First-principles data

At the r2SCAN+rVV10 level, I2Se2Sn3 in C2/m shows a m*_DOS (electrons) of 0.53 m0, an effective density of states at the conduction band edge at 300 K of 9.7e+18 cm^-3, an energy offset of the second conduction band from the first of 0.52 eV, an effective hole mass of 0.27 m0, a m*_DOS,h of 0.47 m0 and a valence-band effective DOS at 300 K of 8.1e+18 cm^-3.
At the r2SCAN+rVV10 level, K2Sb2Se3S in P1 shows a m*_DOS (electrons) of 1.2 m0, an effective density of states at the conduction band edge at 300 K of 3.2e+19 cm^-3, an energy offset of the second conduction band from the first of 0.05 eV, an effective hole mass of 0.99 m0, a m*_DOS,h of 1.0 m0 and a valence-band effective DOS at 300 K of 2.6e+19 cm^-3.
According to r²SCAN, Ac2CaO6Rh in P21/c has a m*_DOS (electrons) of 3.5 m0, an effective density of states at the conduction band edge at 300 K of 1.7e+20 cm^-3, a separation between the lowest conduction band and the next one of the same spin of 0.00 eV, a separation between the spin-up and spin-down conduction band minima of 2.30 eV, an effective hole mass of 5.6 m0 and a m*_DOS,h of 6.6 m0.
At the r2SCAN+rVV10 level, As4Ba3Si2 in C2/c shows a m*_DOS (electrons) of 0.56 m0, an effective density of states at the conduction band edge at 300 K of 1.1e+19 cm^-3, an energy offset of the second conduction band from the first of 0.88 eV, an effective hole mass of 1.8 m0, a m*_DOS,h of 3.1 m0 and a valence-band effective DOS at 300 K of 1.4e+20 cm^-3.
According to r2SCAN+rVV10, Cl7CsIn2Mg2 in R32 has a m*_DOS (electrons) of 3.2 m0, an effective density of states at the conduction band edge at 300 K of 1.5e+20 cm^-3, an energy offset of the second conduction band from the first of 0.65 eV, an effective hole mass of 2.4 m0, a m*_DOS,h of 2.1 m0 and a valence-band effective DOS at 300 K of 7.9e+19 cm^-3.
According to r2SCAN+rVV10, C7H5FeNO5 in P21/c has a m*_DOS (electrons) of 5.0 m0, an effective density of states at the conduction band edge at 300 K of 2.8e+20 cm^-3, a separation between the lowest conduction band and the next one of the same spin of 0.00 eV, a separation between the spin-up and spin-down conduction band minima of 0.23 eV, an effective hole mass of 18 m0 and a m*_DOS,h of 9.7 m0.
According to r²SCAN, H6NiRa in R-3m has a m*_DOS (electrons) of 1.3 m0, an effective density of states at the conduction band edge at 300 K of 3.9e+19 cm^-3, an energy offset of the second conduction band from the first of 3.01 eV, an effective hole mass of 1.3 m0, a m*_DOS,h of 1.5 m0 and a valence-band effective DOS at 300 K of 4.6e+19 cm^-3.
According to r2SCAN+rVV10, Br6LuNa3 in P-31c has a m*_DOS (electrons) of 5.0 m0, an effective density of states at the conduction band edge at 300 K of 2.8e+20 cm^-3, an energy offset of the second conduction band from the first of 0.00 eV, an effective hole mass of 4.5 m0, a m*_DOS,h of 4.8 m0 and a valence-band effective DOS at 300 K of 2.6e+20 cm^-3.
At the r2SCAN+rVV10 level, C2H2CdClN3 in C2/c shows a m*_DOS (electrons) of 0.62 m0, an effective density of states at the conduction band edge at 300 K of 1.2e+19 cm^-3, an energy offset of the second conduction band from the first of 0.45 eV, an effective hole mass of 3.8 m0, a m*_DOS,h of 3.2 m0 and a valence-band effective DOS at 300 K of 1.5e+20 cm^-3.
At the r²SCAN level, Bi2MoO6 in Pbca shows a m*_DOS (electrons) of 0.99 m0, an effective density of states at the conduction band edge at 300 K of 2.5e+19 cm^-3, an energy offset of the second conduction band from the first of 0.00 eV, an effective hole mass of 2.7 m0, a m*_DOS,h of 8.7 m0 and a valence-band effective DOS at 300 K of 6.4e+20 cm^-3.
According to r²SCAN, Cs3H9Mn2 in P63/mmc has a m*_DOS (electrons) of 3.9 m0, an effective density of states at the conduction band edge at 300 K of 1.9e+20 cm^-3, a separation between the lowest conduction band and the next one of the same spin of 0.00 eV, an effective hole mass of 18 m0, a m*_DOS,h of 10 m0 and a valence-band effective DOS at 300 K of 8.3e+20 cm^-3.
According to r2SCAN+rVV10, Cl6LiNpPb in P-31c has a m*_DOS (electrons) of 20 m0, an effective density of states at the conduction band edge at 300 K of 2.3e+21 cm^-3, a separation between the lowest conduction band and the next one of the same spin of 0.00 eV, a m*_DOS,h of 20 m0, a valence-band effective DOS at 300 K of 2.3e+21 cm^-3 and a spacing between the uppermost valence band and the next one of like spin of 0.00 eV.
According to r²SCAN, BaN2Th in P63/mmc has a m*_DOS (electrons) of 0.98 m0, an effective density of states at the conduction band edge at 300 K of 2.4e+19 cm^-3, an energy offset of the second conduction band from the first of 0.98 eV, an effective hole mass of 0.76 m0, a m*_DOS,h of 1.2 m0 and a valence-band effective DOS at 300 K of 3.1e+19 cm^-3.
At the r2SCAN+rVV10 level, Cl6MgSbTl in P312 shows a m*_DOS (electrons) of 2.2 m0, an effective density of states at the conduction band edge at 300 K of 8e+19 cm^-3, an energy offset of the second conduction band from the first of 0.17 eV, an effective hole mass of 2.1 m0, a m*_DOS,h of 2.0 m0 and a valence-band effective DOS at 300 K of 6.9e+19 cm^-3.
According to r²SCAN, BiF7Si in P21 has a m*_DOS (electrons) of 2.1 m0, an effective density of states at the conduction band edge at 300 K of 7.5e+19 cm^-3, an energy offset of the second conduction band from the first of 0.00 eV, an effective hole mass of 2.5 m0, a m*_DOS,h of 4.1 m0 and a valence-band effective DOS at 300 K of 2.1e+20 cm^-3.
At the r2SCAN+rVV10 level, Br4InRb3 in I4/mmm shows a m*_DOS (electrons) of 1.3 m0, an effective density of states at the conduction band edge at 300 K of 3.6e+19 cm^-3, an energy offset of the second conduction band from the first of 0.00 eV, an effective hole mass of 0.54 m0, a m*_DOS,h of 1.3 m0 and a valence-band effective DOS at 300 K of 3.5e+19 cm^-3.